DFT results

When a random alloy of AgGa0.733Al0.267O2 in R-3m is calculated with r2SCAN meta-GGA, the average Ga–O bond length is 1.99 Å and the average Al–O bond length is 1.93 Å.